Calculated properties

Q: What does r2SCAN give for LaCF (space group C2/m)?
A: The average La Bader charge is 1.94 e, the average C Bader charge is -1.09 e and the average F Bader charge is -0.85 e.

Task: estimate the r2SCAN result for AlZn3Pd3 (space group R-3m).
Answer: average Pd Bader charge -0.95 e, average Zn Bader charge 0.40 e and average Al Bader charge 1.64 e

Task: estimate the r²SCAN+rVV10 result for orthorhombic SiAs2.
Answer: average Si Bader charge 1.06 e and average As Bader charge -0.53 e

Task: estimate the r²SCAN+rVV10 result for TiInPdTe3 (space group P2_1/m).
Answer: average Pd Bader charge -0.33 e, average In Bader charge 0.59 e, average Ti Bader charge 1.48 e and average Te Bader charge -0.58 e

Q: What does r2SCAN give for DyRu2Ge2 (space group I4/mmm)?
A: The average Dy Bader charge is 1.71 e, the average Ru Bader charge is -0.66 e and the average Ge Bader charge is -0.19 e.

Task: estimate the r²SCAN+U result for Cr2Li4Si3O10 (space group C2/c).
Answer: average Li Bader charge 0.91 e, average Cr Bader charge 1.48 e, average Si Bader charge 3.31 e and average O Bader charge -1.65 e

Task: estimate the r²SCAN+rVV10 result for C8H10N4NiO6 (space group P21/c).
Answer: average Ni Bader charge 1.34 e, average C Bader charge 0.66 e, average O Bader charge -1.26 e, average N Bader charge -0.79 e and average H Bader charge 0.42 e

Task: estimate the r2SCAN result for Ti3NTe (space group Cmcm).
Answer: average Ti Bader charge 1.16 e, average N Bader charge -1.97 e and average Te Bader charge -1.52 e

Q: What does r²SCAN+rVV10 give for C4H4O2 (space group P-1)?
A: The average C Bader charge is 0.38 e, the average H Bader charge is 0.23 e and the average O Bader charge is -1.23 e.

Task: estimate the r²SCAN+rVV10 result for Re2EuO8 (space group P-3m1).
Answer: average Eu Bader charge 1.88 e, average Re Bader charge 2.92 e and average O Bader charge -0.97 e

Task: estimate the r²SCAN+rVV10 result for C30H12F6N2O2S4 (space group P-1).
Answer: average C Bader charge 0.22 e, average H Bader charge 0.10 e, average O Bader charge -1.17 e, average N Bader charge -1.26 e, average S Bader charge 0.30 e and average F Bader charge -0.68 e

Q: What does r2SCAN give for GaSi64 (space group P-43m)?
A: The average Ga Bader charge is 0.29 e and the average Si Bader charge is 0.00 e.

Q: What does r2SCAN give for ZnZrHf (space group I4mm)?
A: The average Zn Bader charge is -1.18 e.

Task: estimate the r²SCAN+rVV10 result for C10H8CdCl2I2N2 (space group P2_1/c).
Answer: average N Bader charge -1.33 e, average H Bader charge 0.10 e, average Cd Bader charge 1.03 e, average C Bader charge 0.23 e, average I Bader charge -0.53 e and average Cl Bader charge -0.23 e

Task: estimate the r²SCAN+rVV10 result for C12H12AgN3O5 (space group P-1).
Answer: average Ag Bader charge 0.70 e, average C Bader charge 0.34 e, average O Bader charge -0.79 e, average N Bader charge -0.53 e and average H Bader charge 0.07 e